DFT results

[r2SCAN] ilmenite-type ZnTiO3 in R-3: volume of the unit cell (hexagonal axes, Z = 6) = 310.6 Å³, volume per atom = 10.35 Å³
[PET-MAD (a learned potential that was trained on r²SCAN), at its own relaxed structure and not DFT's] K2B4O7 in P-1: cell volume V (Z = 4) = 619.3 Å³
[Stillinger-Weber (force field)] Cd2SeTe in P-4m2: conventional cell volume (4 atoms) = 122.9 Å³, volume per atom = 30.74 Å³
[PBEsol] MgCdHfGeO6 in R3: unit cell volume (hexagonal axes) = 330.6 Å³, number of atoms in the cell = 30, volume per atom = 11.02 Å³